DFT results

- Mg3GaSb3 in P2/m: r²SCAN net magnetic moment μ 0.00 Bohr magnetons per atom
- GeSiC2 in P-4m2: PET-MAD-S 1.6 (machine-learned potential) cell volume per atom 11.1 Å3/atom
- ScGaS3 in Pmn21: r²SCAN net magnetic moment μ 0.00 Bohr magnetons per atom
- Th3P4 in I-43d: r2SCAN+rVV10 E_f -1.64 eV atom⁻¹; vs experiment: formation enthalpy -273 kcal/mol (single crystal, 298 K)
- Cd2I3Cl in R-3m, 2D sheet, thickness of 2 layers: r2SCAN+D3(BJ) cleavage energy Ecl 0.18 J/m²
- TaO2F in Pc: r2SCAN+rVV10 net magnetic moment μ 0.00 Bohr magnetons per atom
- Bi2HgSe2Br4 in C2/m: HSE computed direct band gap 2.28 eV
- CoMnO4 in P-421m: r²SCAN computed band gap 0.00 eV